Calculated properties

Crystal  Space group  Case  Functional  Remark  Formation energy [eV per atom]
hexagonal Mn3Ge  P63/mmc, No. 194  -  DFT-r2SCAN  -  -0.12
Ba2N (dibarium nitride)  P-3m1, No. 164  -  r²SCAN+rVV10  -  -0.64
Sr  Fm-3m  no spin  r²SCAN+rVV10  -  0.01
Y2CuB2  Cmmm, No. 65  -  DFT-r2SCAN  -  -0.39
ZrNiAu  I4mm, No. 107  -  DFT-r2SCAN  -  -0.52
SrAu  Pnma, No. 62  -  DFT-r2SCAN  -  -0.82
Y3Rh2Ir7  R-3m  -  DFT-r2SCAN  -  -0.67
BaPd2Pt2Ag  Imm2, No. 44  -  DFT-r2SCAN  -  -0.36
Cd3VCl8  R-3m  -  r²SCAN+U+rVV10  -  -1.42
Sr3CaU2N6  C2/m, No. 12  -  DFT-r2SCAN  -  -1.41
Li3NpS4  Fmmm, No. 69  -  DFT-r2SCAN  doubtful: it includes the strain energy of another functional's geometry  -1.54
CuMg4O5  C2/m  -  r²SCAN+U  -  -2.57